{"compound": "Pd3SSe2", "space_group": "P42/mbc", "method": "r²SCAN", "computed VBM–CBM gap [eV]": 0.49}
{"compound": "Co3Ni13", "space_group": "Amm2", "method": "r²SCAN", "bulk modulus B [GPa]": 220}
{"compound": "ordered K2.5Li0.5Sb0.5As0.5", "space_group": "R3m", "method": "r²SCAN", "atomic volume [Å^3/atom]": 35.1}
{"compound": "AlMgSr", "space_group": "Imma", "method": "r²SCAN", "stiffness matrix element C44 [GPa]": 33.3, "stiffness matrix element C55 [GPa]": 29.4, "stiffness matrix element C66 [GPa]": 22.9}
{"compound": "CMoRuV", "space_group": "P-3m1", "method": "HSE", "remark": "doubtful: it includes the strain energy of another functional's geometry", "E_form [eV atom⁻¹]": -0.23}
{"compound": "cubic Nd2O3", "method": "r²SCAN", "⟨V_Bader⟩(Nd) [Å³]": 17.8, "⟨V_Bader⟩(O) [Å³]": 16.9}
{"compound": "4H-SiC", "space_group": "P63mc", "system": "interstitial F next to interstitial F", "method": "r²SCAN", "charge-state transition level (0/2-) referenced to the VBM [eV]": 1.58}
{"compound": "MgSeO3", "space_group": "Pnma", "system": "at 300 K", "method": "r²SCAN", "cubic anharmonicity of the forces at classical thermal amplitudes as a percentage of the harmonic term": 14, "percentage contribution of four-phonon processes to the scattering of heat-carrying phonons": 4, "coherences' conductivity κC as a percentage of total lattice thermal conductivity": 6}
{"compound": "Bi4Cl2Ru", "space_group": "I4/m", "method": "r2SCAN+rVV10", "E_hull [meV per atom]": 6, "E_coh [eV atom⁻¹]": 3.26, "ρ [g/cm3]": 8.06, "SOC-corrected formation energy [eV atom⁻¹]": -0.426}
{"compound": "Ba2FeO5Sc", "space_group": "P21/m", "method": "r2SCAN+U", "E_form [eV atom⁻¹]": -2.97}
{"compound": "C10H6Cl6CuN2", "space_group": "C2/c", "method": "r2SCAN+rVV10", "splitting between the top valence band and the next same-spin band [eV]": 0.00}
{"compound": "Ag2Zn5Ga5", "space_group": "C2/m", "method": "r²SCAN", "plasma frequency [eV]": 6.50, "root-mean-square Fermi velocity [×10⁵ m/s]": 9.52, "ρλ [×10⁻¹⁶ Ω m²]": 11.9, "minimum plasma frequency [eV]": 5.24, "max. plasma freq. [eV]": 7.41, "resistivity scaling figure of merit ρλ for the best axis [×10⁻¹⁶ Ω m²]": 9.63}
{"compound": "CuAu-ordered In0.5Al0.5As", "system": "at 600 kelvin", "method": "r2SCAN+rVV10", "median phonon mean free path for heat conduction [nm]": 86, "median vg of heat-carrying phonons [km s⁻¹]": 2.3, "thermal-conductivity-weighted median phonon lifetime [ps]": 36}
{"compound": "CdPb2S5Sn2", "space_group": "R-3m", "method": "GGA-PBEsol", "elastic modulus C44 [GPa]": 33.33, "Voigt-Reuss-Hill Poisson ratio ν_VRH": 0.322, "longitudinal sound velocity vl (polycrystalline) [km s⁻¹]": 3.907, "isotropic aggregate VS [km s⁻¹]": 2.003, "θD from elastic constants [K]": 232.7}
{"compound": "Sc6CuAl5", "space_group": "Cmmm", "method": "r²SCAN", "(ρλ)_max (worst transport axis) [×10⁻¹⁶ Ω m²]": 22.4}
{"compound": "CdCu4Zr", "space_group": "F-43m", "method": "r2SCAN+rVV10", "atomic volume [Å^3/atom]": 14.1}
{"compound": "LaNO5Ta2", "space_group": "P21", "method": "r²SCAN", "electron density-of-states effective mass [m0]": 1.7, "effective density of states in the conduction band at 300 K [per cm³]": 5.3e+19, "energy separation to the next conduction band [eV]": 0.16, "hole mass [m0]": 5.3, "density-of-states mass md* for holes [m0]": 5.0, "Nv at 300 K [per cm³]": 2.8e+20}
{"compound": "AlCuSe4Sn", "space_group": "Imma", "method": "r²SCAN", "electron density-of-states effective mass [m0]": 0.20, "effective density of states in the conduction band at 300 K [per cm³]": 2.2e+18, "energy separation to the next conduction band [eV]": 0.04, "hole mass [m0]": 0.67, "density-of-states mass md* for holes [m0]": 4.2, "Nv at 300 K [per cm³]": 2.2e+20}
{"compound": "CuO10Te2V2", "space_group": "P-1", "method": "HSE", "computed VBM–CBM gap [eV]": 2.99}
{"compound": "CoIrScZr", "space_group": "F-43m", "method": "r²SCAN", "lightness (L*)": 75, "a* (CIELAB colour)": -2, "CIELAB b* (+ yellow, − blue)": 1, "C*": 2}
{"compound": "O3PY3", "space_group": "C2/m", "method": "r²SCAN", "mean LO phonon frequency ωLO [meV]": 52}
{"compound": "I-42d CuAlTe2 (110)/I-42d AgInSe2 (110) interface", "method": "r2SCAN+rVV10", "separation work [J/m^2]": 1.05, "minimum atom–atom separation across the interface [Å]": 2.38, "potential energy step across the interfacial dipole layer [eV]": -0.11}
{"compound": "CrFe2Pd9", "space_group": "P4/mmm", "method": "r²SCAN", "⟨V_Bader⟩(Cr) [Å³]": 10.9, "⟨V_Bader⟩(Fe) [Å³]": 10.7, "⟨V_Bader⟩(Pd) [Å³]": 15.8}
{"compound": "Ag2CuFrSe2", "space_group": "C2/m", "method": "r2SCAN+rVV10", "electron effective mass m* [m0]": 0.50}
{"compound": "rock-salt RbBr", "space_group": "Fm-3m", "method": "r2SCAN+rVV10", "static dielectric constant κ": 4.5, "experiment": "static permittivity 4.87"}
{"compound": "AlNi6Zr", "space_group": "P4/mmm", "system": "at 16 GPa", "method": "HISS", "softest optical mode frequency at q = 0 (negative if unstable) [cm-1]": 160.2}
{"compound": "Ga2HfNb", "space_group": "Amm2", "method": "r²SCAN", "modulus of rigidity [GPa]": 74.0, "Young's modulus E [GPa]": 190, "Poisson coefficient": 0.29, "ρ [g/cm3]": 9.82, "B [GPa]": 148, "AU": 1.5}
{"compound": "Ir2Mg11", "space_group": "I-43m", "method": "r²SCAN", "shortest Mg–Ir bond length [Å]": 2.79, "NN Mg–Mg separation [Å]": 2.80}
{"compound": "Cmc21 BaZnF4 (010)/Pmc21 ScAlN2 (010) [wurtzite (10-10)] interface", "method": "r2SCAN+rVV10", "separation work [J/m^2]": 1.05, "closest atomic contact across the interface [Å]": 2.27, "dipole potential step across the interface [eV]": -0.175}
{"compound": "Mn2Nb3O12V", "space_group": "Pc", "method": "r2SCAN+U", "effective electron mass at 25° to the a direction [m0]": 13, "electron m* (∥ b) [m0]": 18, "electron effective mass me* at 24° to [101] [m0]": 32}
{"compound": "P2Sr2Zn", "space_group": "Ibam", "system": "Zn(P)", "method": "HSE", "remark": "further charges may be stable", "charge-state transition level (3+/2+) referenced to the VBM [eV]": 0.09, "charge-state transition level (3+/2+) under the CBM [eV]": 1.31, "charge-state transition level (2+/1+) referenced to the VBM [eV]": 0.43, "charge-state transition level (2+/1+) under the CBM [eV]": 0.97, "charge-state transition level (1+/0) referenced to the VBM [eV]": 0.98, "charge-state transition level (1+/0) under the CBM [eV]": 0.42}
{"compound": "Cs2F5ORbZr", "space_group": "I4mm", "method": "r²SCAN", "energy spacing of the two uppermost valence bands [eV]": 0.00}